With rev-vdW-DF2, we obtain for K2ReH9 (potassium enneahydridorhenate) (No. 189) a cell volume V (Z = 3) of 422.3 Å³. With GFN1-xTB (tight binding), we obtain for WSSe (No. 6) a conventional cell volume (12 atoms) of 214.3 Å³.